formula & space group & method & result \\
\hline
Y2PdSi3 & P6/mmm & DFT (r2SCAN) & NN Si–Si separation 2.34 angstrom; Pd–Si nearest-neighbor distance 2.35 angstrom; Y–Si nearest-neighbor distance 3.10 angstrom; Y–Pd nearest-neighbor distance 3.11 angstrom \\
Cd2GeCl6 & P-31m, no. 162 & r2SCAN+rVV10 & Cd–Cl nearest-neighbor distance 2.64 angstrom; Ge–Cl nearest-neighbor distance 2.68 angstrom \\
Y3TeBr7 & Cm, no. 8 & r2SCAN+rVV10 & Y–Br nearest-neighbor distance 2.79 angstrom; Y–Te nearest-neighbor distance 2.96 angstrom \\
Y2PdGe3 & P6/mmm, no. 191 & DFT (r2SCAN) & Pd–Ge nearest-neighbor distance 2.40 angstrom; Y–Ge nearest-neighbor distance 3.16 angstrom \\
BaSrZr2O6 & Cmmm, no. 65 & DFT (r2SCAN) & Zr–O nearest-neighbor distance 2.09 angstrom; Sr–O nearest-neighbor distance 2.73 angstrom; Ba–O nearest-neighbor distance 2.77 angstrom \\
ScCoCu & Imma, no. 74 & DFT (r2SCAN) & NN Co–Co separation 2.41 angstrom; NN Cu–Cu separation 2.43 angstrom; Sc–Cu nearest-neighbor distance 2.84 angstrom \\
Cu2NiMn3O8 & R-3m, no. 166 & DFT (r2SCAN) & Mn–O nearest-neighbor distance 1.91 angstrom; Cu–O nearest-neighbor distance 1.98 angstrom; Ni–O nearest-neighbor distance 2.03 angstrom \\
LaYCu2O2S2 & P4mm, no. 99 & DFT (r2SCAN) & Y–O nearest-neighbor distance 2.23 angstrom; La–O nearest-neighbor distance 2.36 angstrom; Cu–S nearest-neighbor distance 2.37 angstrom \\
Sr2CuTaO6 & C2/m, no. 12 & DFT (r2SCAN) & Cu–O nearest-neighbor distance 1.84 angstrom; Ta–O nearest-neighbor distance 1.95 angstrom; Sr–O nearest-neighbor distance 2.45 angstrom \\
Sr3Fe2Ge3O12 & Ia-3d, no. 230 & r2SCAN+U & Ge–O nearest-neighbor distance 1.77 angstrom; Fe–O nearest-neighbor distance 2.05 angstrom; Sr–O nearest-neighbor distance 2.49 angstrom \\
Na3TiIr3S8 & R-3m, no. 166 & DFT (r2SCAN) & Ir–S nearest-neighbor distance 2.38 angstrom; Ti–S nearest-neighbor distance 2.47 angstrom; Na–S nearest-neighbor distance 2.85 angstrom \\
Nb3SI4Br3 & P3m1, no. 156 & r2SCAN+rVV10 & Nb–S nearest-neighbor distance 2.40 angstrom; Nb–Br nearest-neighbor distance 2.56 angstrom; Nb–I nearest-neighbor distance 2.90 angstrom \\
Mg4Se3S & Pmn21, no. 31 & r2SCAN+rVV10 & Mg–S nearest-neighbor distance 2.45 angstrom; Mg–Se nearest-neighbor distance 2.56 angstrom \\
Y2Sc4Ga3N3 & C2/c, no. 15 & DFT (r2SCAN) & Sc–N nearest-neighbor distance 2.19 angstrom; Y–N nearest-neighbor distance 2.48 angstrom; NN Ga–Ga separation 2.85 angstrom \\
Zr4InSbN2 & P-6m2, no. 187 & DFT (r2SCAN) & Zr–N nearest-neighbor distance 2.27 angstrom; Zr–Sb nearest-neighbor distance 2.95 angstrom; Zr–In nearest-neighbor distance 3.14 angstrom \\
BaCaCuF6 & Imma & r2SCAN+U & Cu–F nearest-neighbor distance 1.94 angstrom; Ca–F nearest-neighbor distance 2.26 angstrom; Ba–F nearest-neighbor distance 2.69 angstrom \\
beta-SrNH & - & DFT (r2SCAN) & N–H nearest-neighbor distance 1.03 angstrom; Sr–N nearest-neighbor distance 2.56 angstrom \\
ScCo3Ga2 & P6/mmm, no. 191 & DFT (r2SCAN) & NN Co–Co separation 2.36 angstrom; Co–Ga nearest-neighbor distance 2.43 angstrom; Sc–Co nearest-neighbor distance 2.72 angstrom; Sc–Ga nearest-neighbor distance 2.95 angstrom \\
Mg4IrPtGe2 & P-6m2, no. 187 & DFT (r2SCAN) & Ir–Ge nearest-neighbor distance 2.50 angstrom; Pt–Ge nearest-neighbor distance 2.50 angstrom; NN Mg–Mg separation 2.80 angstrom; Mg–Ir nearest-neighbor distance 2.83 angstrom \\
RaCuP2O7 & P-1 & r2SCAN+U & P–O nearest-neighbor distance 1.49 angstrom; Cu–O nearest-neighbor distance 1.94 angstrom; Ra–O nearest-neighbor distance 2.83 angstrom \\
Mg2PdCuGe2 & Ibam & DFT (r2SCAN) & Cu–Ge nearest-neighbor distance 2.51 angstrom; Pd–Ge nearest-neighbor distance 2.58 angstrom; Mg–Ge nearest-neighbor distance 2.73 angstrom \\
In2TeO6 & Pnnm, no. 58 & DFT (r2SCAN) & Te–O nearest-neighbor distance 1.91 angstrom; In–O nearest-neighbor distance 2.11 angstrom \\
C13H21Cl2Ir & P-1, no. 2 & r2SCAN+rVV10 & C–H nearest-neighbor distance 1.09 angstrom; NN C–C separation 1.43 angstrom; Ir–C nearest-neighbor distance 2.11 angstrom; Ir–Cl nearest-neighbor distance 2.40 angstrom \\
Pt3CuAu2 & P-3m1, no. 164 & DFT (r2SCAN) & Pt–Cu nearest-neighbor distance 2.61 angstrom; NN Au–Au separation 2.79 angstrom; NN Pt–Pt separation 2.79 angstrom \\
La6RuPt2 & P21/c, no. 14 & DFT (r2SCAN) & La–Ru nearest-neighbor distance 2.75 angstrom; La–Pt nearest-neighbor distance 2.95 angstrom \\
Yb5Ge3 & P63/mcm, no. 193 & DFT (r2SCAN) & Yb–Ge nearest-neighbor distance 2.89 angstrom \\
Cs(NH3)NH2 & Pnma, no. 62 & DFT (r2SCAN) & N–H nearest-neighbor distance 1.02 angstrom; Cs–N nearest-neighbor distance 3.07 angstrom \\
LaNb6Sn5 & R-3m, no. 166 & DFT (r2SCAN) & NN Nb–Nb separation 2.81 angstrom; Nb–Sn nearest-neighbor distance 2.90 angstrom; NN Sn–Sn separation 3.02 angstrom; La–Sn nearest-neighbor distance 3.07 angstrom \\
Ba2Pt6InGe & C2/m & DFT (r2SCAN) & Pt–Ge nearest-neighbor distance 2.48 angstrom; Pt–In nearest-neighbor distance 2.70 angstrom; Ba–Pt nearest-neighbor distance 3.25 angstrom \\
NaCd2PuO6 & R3, no. 146 & DFT (r2SCAN) & Pu–O nearest-neighbor distance 2.00 angstrom; Cd–O nearest-neighbor distance 2.22 angstrom; Na–O nearest-neighbor distance 2.28 angstrom \\
CuCoGeS4 & Imma, no. 74 & DFT (r2SCAN) & Cu–S nearest-neighbor distance 2.26 angstrom; Co–S nearest-neighbor distance 2.27 angstrom; Ge–S nearest-neighbor distance 2.37 angstrom \\
Ho7Co4InGe12 & P4/m & DFT (r2SCAN) & Co–Ge nearest-neighbor distance 2.30 angstrom; Ho–Ge nearest-neighbor distance 2.91 angstrom; In–Ge nearest-neighbor distance 2.96 angstrom \\